With HSE06, we obtain for the neutral Rh(Ge) defect (9-fold site) in Rh6ZrGe4 (P-6m2) (33-atom supercell, referenced to the pure elements) (remark: doubtful: it includes the strain energy of another functional's geometry) a formation energy of 4.7 eV.
Calculations on the neutral V(Hf) defect (next to 3 Se and 3 Te) in Hf3Se4Te2 (C2/m) (27-atom supercell, referenced to the pure elements) with HSE06+D3(BJ) (remark: doubtful: it includes the strain energy of another functional's geometry) yield a formation energy of 5.4 eV.
With WC, we obtain for the neutral V(Cs) defect (site 2 of 2) in Cs3As2Cl9 (P-3m1) (28-atom supercell, referenced to the pure elements) (remark: doubtful: it includes the strain energy of another functional's geometry) a formation energy of 4.7 eV.
Calculations on the neutral C(i) defect in Hf5Ge3N (P63/mcm) (36-atom supercell, referenced to the pure elements) with optB88-vdW (remark: doubtful: it includes the strain energy of another functional's geometry) yield a formation energy of 1.7 eV.